Simulation summary

Calculations on 4H diamond (C) (P63/mmc) with MACE-MPA-0 (machine-learned potential) yield a unit cell volume of 46.12 Å³ and a number of atoms in the cell of 8. Calculations on hexagonal InN with r²SCAN yield a unit cell volume of 62.36 Å³, a number of formula units Z of 2 and a volume per atom of 15.59 Å³. With r2SCAN+rVV10, we obtain for rhombohedral GdYI6 (R3, No. 146) a unit cell volume (hexagonal axes, 24 atoms) of 1022 Å³. With HSE, we obtain for tetragonal V2Pb (I4/mmm, No. 139) a unit cell volume of 97.52 Å³, a number of formula units Z of 2 and a volume per atom of 16.25 Å³. Calculations on RuCo4Ag3 (P1) with PET-OMat-S (machine-learned potential) yield a unit-cell volume (8 atoms) of 111.5 Å³. With r2SCAN+D3(BJ), we obtain for monoclinic GaCl2I (C2/m, No. 12) a volume of the unit cell of 550.2 Å³ and a number of formula units Z of 4. With r²SCAN, we obtain for rhombohedral Mg4Pt2PdCu (R-3m, No. 166) a unit-cell volume (hexagonal axes) of 370.8 Å³ and a number of atoms in the cell of 24. Calculations on trigonal BiS (P-3m1, No. 164) with optB86b-vdW yield a unit cell volume of 328.4 Å³, a number of atoms in the cell of 12 and a volume per atom of 27.37 Å³. Calculations on tetragonal MgCdSn2Sb4 (I-4, No. 82) with rev-vdW-DF2 yield a cell volume V of 580.8 Å³ and a number of atoms in the cell of 16. Calculations on trigonal Pb3Ge2Si (P3m1, No. 156) with PET-OMAD-S (machine-learned potential) yield a unit cell volume (6 atoms) of 185.8 Å³ and a volume per atom of 30.97 Å³. Calculations on tetragonal LiNaO (P4/nmm, No. 129) with MACE-MPA-0+D3(BJ) (machine-learned potential) yield a volume of the conventional unit cell of 58.55 Å³ and a number of atoms in the cell of 6. With GGA-PBEsol, we obtain for tetragonal KNbO3 a unit cell volume (Z = 1) of 63.97 Å³.